Calculated properties

According to GGA-PBEsol, the (100) surface of Ge4Si [C2/m] (17.2 Å film, hydrogen-capped) has a surface electron affinity of 3.75 eV. At the GGA-PBEsol level, ordered Ga₀.₅Al₀.₅P [P4̄m2, No. 115] shows an elastic constant C13 of 63.08 GPa, an elastic constant C33 of 131.1 GPa, an elastic constant C44 of 62.86 GPa, a Poisson's ratio (Hill average) of 0.259, a Vickers hardness (empirical estimate) of 7.425 GPa and a longitudinal speed of sound in a polycrystal of 6.829 km/s.